crystal; symmetry; functional; result
TlSeO₄; No. 155; DFT-r2SCAN; "volume of the conventional unit cell (hexagonal axes, Z = 6) 583.2 Å³; volume per atom 16.20 Å³"
ordered Ti₀.₅Zr₀.₅TaSi; No. 107; DFT-HSE06; volume of the conventional unit cell (12 atoms) 207.4 Å³